crystal	space group	system	functional	remark	result
TlHI2	P21/c	-	r2SCAN+rVV10	-	centre of gravity of the occupied I 5p states with respect to the top of the valence band -1.63 eV
Zn2Pd4Ti3	C2/m	-	DFT (r2SCAN)	-	Zn–Zn nearest-neighbor distance 2.58 angstrom; Ti–Pd nearest-neighbor distance 2.61 angstrom; Pd–Zn nearest-neighbor distance 2.62 angstrom
Co6IrGe4	P3m1	-	SevenNet-0 (machine-learned potential)	-	formation enthalpy -0.1 eV per atom
Bi2MnTeO14Se2	P-31c	-	r2SCAN+rVV10	-	compression modulus 47 GPa
AlV2F9	P-3m1	titanium substituting for vanadium (Ti_{V}), 1 in every 6 substituted	BEEF-vdW	-	net magnetic moment of the simulation cell (spin only) 11 μ_B; maximum local spin moment 2.009 μ_B
C7H9AgF4O4S2	P-1	-	r2SCAN+rVV10 shifted to the HSE06 gap	-	real part of the refractive index at 589 nm with the electric field 34° off the b axis 1.65; index of refraction at 589 nm for light polarized 48° from the c-axis 1.70; index of refraction at 38° to the a-axis for a wavelength of 589 nm 1.77
GaPd2Mg6	P-3m1	-	r2SCAN+SOC	-	calculated electronic band gap 0.0 eV
YMgAl	Imma	on the lattice of CaMgAl	OFR2	-	electronic DOS in a window of about ±0.2 eV centered on the Fermi energy 0.828 states/eV per atom
sulvanite-type TaCu3Te4	-	free holes	r2SCAN with spin–orbit coupling	The undoped crystal's own electrons and holes change the coefficient by 10 μV/K or more up to 10¹⁸ per cm³ at 900 K, and the second set's often at heavier doping and lower temperature too. Those values hang on the gap, and on giving electrons and holes the same relaxation time. r2SCAN usually makes a gap too narrow. HSE06 gives these bands a gap of 1.58 eV	Seebeck coefficient α for a doping density of 1e+18/cm³ at 900 K 626 μV/K; Seebeck coefficient α for a doping density of 1e+19/cm³ at 900 K 448 μV/K; Seebeck coefficient α for a doping density of 1e+20/cm³ at 900 K 262 μV/K; Seebeck coefficient α for a doping density of 1e+21/cm³ at 900 K 129 μV/K
PtNiMo	Imm2	-	DFT (r2SCAN)	-	mean atomic volume 14 Å^3/atom
Au6Sr2Ge3	P-62m	-	DFT (r2SCAN)	-	interband ε_2 at 0.5 eV 50; interband ε_2 at 0.75 eV 35; interband ε_2 at 1 eV 44; interband ε_2 at 1.25 eV 26; interband ε_2 at 1.5 eV 23; interband ε_2 at 2 eV 15
SnAl2Pd8	C2/m	-	DFT (r2SCAN)	-	mean Bader atomic volume of palladium 17.3 Å³; mean Bader atomic volume of aluminum 6.0 Å³; mean Bader atomic volume of tin 16.0 Å³
NiCoSi	Pnma	-	MACE-MPA-0 (machine-learned potential)	-	mean atomic volume 11 Å^3/atom
Rh2HoGe2	I4/mmm	-	DFT (r2SCAN)	-	partial DOS of Ho 5d states at E_F per eV and Ho atom 0.69; partial DOS of Rh 4d states at E_F per eV and Rh atom 0.49; partial DOS of Ge 4s states at E_F per eV and Ge atom 0.024; partial DOS of Ge 4p states at E_F per eV and Ge atom 0.25
SnCdAg2Te4	I-42m	-	r2SCAN+rVV10	-	V_zz(Ag) -1.67 ×10²¹ V/m²; (V_xx − V_yy)/V_zz at the Ag site 0.00; V_zz(Cd) 1.96 ×10²¹ V/m²; (V_xx − V_yy)/V_zz at the Cd site 0.00; V_zz(Sn) 0.53 ×10²¹ V/m²; (V_xx − V_yy)/V_zz at the Sn site 0.00
Ce4UN5	I4/mmm	-	DFT (r2SCAN)	-	Ce-projected spin moment magnitude from a calculation with spin-orbit coupling 0.52 μ_B; U-projected spin moment magnitude from a calculation with spin-orbit coupling 1.36 μ_B; total spin mag. moment incl. SO coupling 0.74 μB per formula unit
WCr3Sb8	P422	(110) biaxial strain, ε = -3.6%	DFT (r2SCAN)	-	mean atomic volume 21 Å^3/atom
AuPt3La4	Pmm2	neutral lanthanum vacancy defect (Vac_{La}) (next to 2 Au and 5 Pt), 32-atom simulation cell, with respect to the elemental phases	WC	doubtful: it includes the strain energy of another functional's geometry	formation energy 3.9 eV
CH5NO2	Pc	-	rVV10	-	minimum optical phonon frequency ω_min at the Γ point (imaginary modes negative) 58.66 cm^-1
BiFrN2	Fd-3m	-	LDA+SOC	-	minimum optical phonon frequency ω_min at the Γ point (imaginary modes negative) -253.9 cm^-1
HfZrZn4	Immm	(100) surface, 4.3 Å film	r2SCAN+SOC	-	work function 4.3 eV
PdCa3	Pnma	-	r2SCAN, from the optical spectrum	-	ω_p,intra 2.72 eV
CaRbBrCl2	P4/mmm	-	r2SCAN+rVV10	-	valence-band hole effective mass within the ab plane 3.6 m_0; hole eff. mass (c direction) 1.1 m_0
TiZr2S2Se4	P3m1	under biaxial strain of +2% in the (0001) plane, other dimensions fixed	HSE06+D3(BJ)	-	calculated minimum vertical band gap 0.950 eV